When RbKIn2I4 in No. 10 is calculated with r2SCAN+rVV10 shifted to the HSE06 gap, the zero-frequency electronic refractive index is 2.07, the ε_inf is 4.28, the n(589 nm) is 2.18, the optical birefringence (λ → ∞) is 0.013, the birefringence at 589 nm is 0.014 and the reciprocal dispersive power is 12.
When RbLuBeF6 in No. 11 is calculated with r2SCAN shifted to the HSE06 gap, the zero-frequency electronic refractive index is 1.46, the ε_inf is 2.14, the n(589 nm) is 1.47, the optical birefringence (λ → ∞) is 0.012, the birefringence at 589 nm is 0.012 and the reciprocal dispersive power is 120.
We ran r2SCAN shifted to the HSE06 gap on NaCu2F6 in No. 12 and found that its zero-frequency electronic refractive index is 2.22, its ε_inf is 4.93, its n(589 nm) is 1.39, its optical birefringence (λ → ∞) is 1.469, its birefringence at 589 nm is 0.999 and its direct-transition absorption onset at α = 1 × 10⁴ cm⁻¹ is 1.01 eV.
We ran r2SCAN shifted to the HSE06 gap on AgScSnS3 in Pnma and found that its zero-frequency electronic refractive index is 2.91, its ε_inf is 8.49, its n(589 nm) is 3.35, its optical birefringence (λ → ∞) is 0.144, its birefringence at 589 nm is 0.203 and its direct-transition absorption onset at α = 1 × 10⁴ cm⁻¹ is 2.33 eV.
We ran r2SCAN shifted to the HSE06 gap on Na3LiCe3S8 in R-3m and found that its zero-frequency electronic refractive index is 2.46, its ε_inf is 6.04, its n(589 nm) is 2.95, its optical birefringence (λ → ∞) is 0.299, its birefringence at 589 nm is 0.610 and its direct-transition absorption onset at α = 1 × 10⁴ cm⁻¹ is 1.89 eV.
When Rb2BaThSe4 in No. 10 is calculated with r2SCAN+rVV10 shifted to the HSE06 gap, the zero-frequency electronic refractive index is 2.19, the ε_inf is 4.78, the n(589 nm) is 2.32, the optical birefringence (λ → ∞) is 0.123, the birefringence at 589 nm is 0.162 and the direct-transition absorption onset at α = 1 × 10⁴ cm⁻¹ is 3.35 eV.
We ran r2SCAN+U shifted to the HSE06 gap on Bi3FeO6 in No. 36 and found that its zero-frequency electronic refractive index is 2.36, its ε_inf is 5.55, its n(589 nm) is 2.47, its optical birefringence (λ → ∞) is 0.075, its birefringence at 589 nm is 0.088 and its reciprocal dispersive power is 16.
We ran r2SCAN+rVV10 shifted to the HSE06 gap on Ba3SnTeS4 in No. 63 and found that its zero-frequency electronic refractive index is 2.30, its ε_inf is 5.28, its n(589 nm) is 2.43, its optical birefringence (λ → ∞) is 0.029, its birefringence at 589 nm is 0.032 and its reciprocal dispersive power is 13.
We ran r2SCAN+rVV10 shifted to the HSE06 gap on PaSbSe4 in No. 12 and found that its zero-frequency electronic refractive index is 3.06, its ε_inf is 9.34, its n(589 nm) is 3.63, its optical birefringence (λ → ∞) is 0.655, its birefringence at 589 nm is 1.067 and its direct-transition absorption onset at α = 1 × 10⁴ cm⁻¹ is 2.11 eV.
When AuInTe2 in No. 60 is calculated with r2SCAN+rVV10 shifted to the HSE06 gap, the zero-frequency electronic refractive index is 3.14, the ε_inf is 9.86, the n(589 nm) is 3.83, the optical birefringence (λ → ∞) is 0.077, the birefringence at 589 nm is 0.083 and the direct-transition absorption onset at α = 1 × 10⁴ cm⁻¹ is 1.86 eV. Measurements on AuInTe2 (amorphous) find a refractive index of 3.8 (film, at 650 nm).
When CsKHgO2 in No. 107 is calculated with r2SCAN shifted to the HSE06 gap, the zero-frequency electronic refractive index is 1.80, the ε_inf is 3.25, the n(589 nm) is 1.85, the optical birefringence (λ → ∞) is 0.319, the birefringence at 589 nm is 0.368 and the reciprocal dispersive power is 23.
We ran r2SCAN shifted to the HSE06 gap on AgBeAsO4 in I-4 and found that its zero-frequency electronic refractive index is 1.76, its ε_inf is 3.10, its n(589 nm) is 1.78, its optical birefringence (λ → ∞) is 0.024, its birefringence at 589 nm is 0.027 and its reciprocal dispersive power is 46.
We ran r2SCAN+U shifted to the HSE06 gap on CaMg30FeO32 in No. 123 and found that its zero-frequency electronic refractive index is 1.73, its ε_inf is 3.00, its n(589 nm) is 1.75, its optical birefringence (λ → ∞) is 0.002, its birefringence at 589 nm is 0.002 and its reciprocal dispersive power is 55.
We ran r2SCAN shifted to the HSE06 gap on BaMnP2S8 in No. 147 and found that its zero-frequency electronic refractive index is 3.29, its ε_inf is 10.9, its n(589 nm) is 2.86, its optical birefringence (λ → ∞) is 0.054, its birefringence at 589 nm is 0.053 and its direct-transition absorption onset at α = 1 × 10⁴ cm⁻¹ is 0.91 eV.
We ran r2SCAN shifted to the HSE06 gap on orthorhombic-I HfO2 in Pbca and found that its zero-frequency electronic refractive index is 2.10, its ε_inf is 4.41, its n(589 nm) is 2.13, its optical birefringence (λ → ∞) is 0.045, its birefringence at 589 nm is 0.049 and its reciprocal dispersive power is 50. In the lab, HfO2 (phase not stated) shows a refractive index of 1.95 (infrared) and an electronic permittivity of 4 (from refractive index squared).
We ran r2SCAN shifted to the HSE06 gap + SOC on BiAlO3 in No. 26 and found that its zero-frequency electronic refractive index is 2.27, its ε_inf is 5.16, its n(589 nm) is 2.36, its optical birefringence (λ → ∞) is 0.167, its birefringence at 589 nm is 0.194 and its reciprocal dispersive power is 19.
We ran r2SCAN shifted to the HSE06 gap + SOC on Ba2CePoO6 in No. 148 and found that its zero-frequency electronic refractive index is 2.26, its ε_inf is 5.10, its n(589 nm) is 2.39, its optical birefringence (λ → ∞) is 0.032, its birefringence at 589 nm is 0.029 and its reciprocal dispersive power is 11.
We ran r2SCAN+rVV10 shifted to the HSE06 gap on C7H6FNO4 in No. 15 and found that its zero-frequency electronic refractive index is 1.68, its ε_inf is 2.82, its n(589 nm) is 1.71, its optical birefringence (λ → ∞) is 0.389, its birefringence at 589 nm is 0.423 and its reciprocal dispersive power is 29.
We ran r2SCAN+rVV10 shifted to the HSE06 gap on RaSeF in No. 12 and found that its zero-frequency electronic refractive index is 2.01, its ε_inf is 4.03, its n(589 nm) is 2.07, its optical birefringence (λ → ∞) is 0.225, its birefringence at 589 nm is 0.249 and its reciprocal dispersive power is 19.
When C9H14O4S in No. 2 is calculated with r2SCAN+rVV10 shifted to the HSE06 gap, the zero-frequency electronic refractive index is 1.61, the ε_inf is 2.60, the n(589 nm) is 1.63, the optical birefringence (λ → ∞) is 0.092, the birefringence at 589 nm is 0.098 and the reciprocal dispersive power is 64.
We ran r2SCAN shifted to the HSE06 gap + SOC on Rh3InSnS2 in R-3m and found that its zero-frequency electronic refractive index is 5.46, its ε_inf is 29.8, its n(589 nm) is 2.89, its optical birefringence (λ → ∞) is 1.679, its birefringence at 589 nm is 0.392 and its direct-transition absorption onset at α = 1 × 10⁴ cm⁻¹ is 0.53 eV.
When Ce3CdAlS7 in No. 173 is calculated with r2SCAN shifted to the HSE06 gap, the zero-frequency electronic refractive index is 2.28, the ε_inf is 5.20, the n(589 nm) is 2.35, the optical birefringence (λ → ∞) is 0.006, the birefringence at 589 nm is 0.006 and the reciprocal dispersive power is 26.
When SrMn3(CO3)4 in No. 155 is calculated with r2SCAN+U shifted to the HSE06 gap, the zero-frequency electronic refractive index is 1.70, the ε_inf is 2.90, the n(589 nm) is 1.72, the optical birefringence (λ → ∞) is 0.182, the birefringence at 589 nm is 0.194 and the reciprocal dispersive power is 50.
When CsEu(BH4)3 in P21212 is calculated with r2SCAN shifted to the HSE06 gap, the zero-frequency electronic refractive index is 1.63, the ε_inf is 2.67, the n(589 nm) is 1.66, the optical birefringence (λ → ∞) is 0.008, the birefringence at 589 nm is 0.009 and the reciprocal dispersive power is 27.